## K2GeOS2 in P21/c
r2SCAN results
net moment: 0.00 μB/formula unit

## GdAlF6 in R-3
r2SCAN results
net moment: 7.00 μB/formula unit

## W5Fe in P4/mmm
r2SCAN results
remark: another spin order may be lower
net moment: 2.41 μB/formula unit

## HgMoO4 in C2/c
r2SCAN results
net moment: 0.00 μB/formula unit

## alpha-B6O
PBE results
net moment: 0.00 μB/formula unit

## CsNi2P6O18 in C2/m
PBE+U results
remark: another spin order may be lower
net moment: 3.00 μB/formula unit

## BaCu4As2 in Cmmm
r2SCAN+rVV10 results
net moment: 0.00 μB/formula unit

## Ca6HfS8 in Fm-3m
r2SCAN results
net moment: 0.00 μB/formula unit

## Sr2Zn2TiN4 in P21
r2SCAN results
net moment: 0.00 μB/formula unit

## Rb2PbTa2O7 in I4/mmm
r2SCAN results
net moment: 0.00 μB/formula unit

## MnWCl5 in C2/m
r2SCAN+U+rVV10 results
net moment: 0.00 μB/formula unit

## MnSiO3 in P21/c
optB86b-vdW results
remark: in its own antiferromagnetic order
net moment: 0.00 μB/formula unit

## TiCuAl4 in P4/nmm
r2SCAN results
net moment: 0.00 μB/formula unit

## CaMnRuGe2 in I-4m2
r2SCAN results
net moment: 3.04 μB/formula unit

## Tl24CaZn7Cl40 in I-4m2
HSEsol results
net moment: 0.00 μB/formula unit

## CsMnInF6 in Imma
r2SCAN results
net moment: 0.00 μB/formula unit

## Cr3FeS4 in I-42m
r2SCAN results
remark: doubtful: the cell isn't fully relaxed; another spin order may be lower
net moment: 15.21 μB/formula unit

## Ba2EuBiO6 in R-3
HSE06 results
net moment: 6.0 μB/formula unit

## GaReO5 in Pnma
r2SCAN results
net moment: 0.00 μB/formula unit

## Ba2Rh3Ga in R-3m
r2SCAN results
net moment: 0.00 μB/formula unit

## CoNi2Cu5 in C2/m
AM05 results
remark: another spin order may be lower
net moment: 2.34 μB/formula unit

## PtI2 in C2/m
r2SCAN+D4 results
net moment: 0.00 μB/formula unit

## SiBPO6 in C2
r2SCAN results
net moment: 0.00 μB/formula unit

## Co5In in P-62m
HSE06 results
remark: another spin order may be lower
net moment: 9.48 μB/formula unit

## Ca2GeO4 in Fd-3m
r2SCAN+rVV10 results
net moment: 0.00 μB/formula unit

## Co2Ni2Cu4Al7 in P3m1
LDA results
remark: another spin order may be lower
net moment: 3.14 μB/formula unit

## Cs3TlV2O6F2 in P-3m1
r2SCAN+rVV10 results
net moment: 0.00 μB/formula unit

## Sc11Cu4In9 in Cmmm
r2SCAN results
net moment: 0.00 μB/formula unit

## Fe4F13 in Cm
r2SCAN+U results
net moment: 1.00 μB/formula unit

## Tl2MnCl5Br in I4mm
SCAN+rVV10 results
remark: another spin order may be lower
net moment: 3.00 μB/formula unit

## Ni3Co2Cu in P-3m1
LDA results
net moment: 4.88 μB/formula unit

## FeCo2Rh in Pmm2
LDA results
remark: not the ground state
net moment: 5.02 μB/formula unit